Simulation summary

DFT (r2SCAN) run on Sc2ZrTaN5 (Cm) finished: cell volume = 228.1 Å³, number of formula units Z = 2, volume per atom = 12.67 Å³
DFT (PBE) run on intermetallic NdHf2Rh3Co2 (Pbam, #55) finished: cell volume = 269.9 Å³, number of atoms in the cell = 16